Simulation summary

- Sc<sub>6</sub>SnSb<sub>2</sub>Se<sub>3</sub> (C2/m, no. 12): r²SCAN V/N 22.9 Å³ per atom
- Cs<sub>2</sub>KSbBr<sub>6</sub> (P2<sub>1</sub>/c, no. 14): r2SCAN+rVV10 V/N 38.8 Å³ per atom
- Sc4Ir2Au (R-3m): r²SCAN stiffness matrix element C<sub>11</sub> 188 GPa, stiffness matrix element C<sub>12</sub> 99.9 GPa, stiffness matrix element C<sub>13</sub> 96.6 GPa, stiffness matrix element C<sub>33</sub> 183 GPa, stiffness matrix element C<sub>44</sub> 60.0 GPa, stiffness matrix element C<sub>14</sub> 13.2 GPa
- ScSb<sub>3</sub>Se<sub>4</sub>Te<sub>2</sub> (Cm, no. 8): r2SCAN+D3(BJ) (remark: without LO-TO splitting) highest optical phonon frequency at Γ 247 cm^-1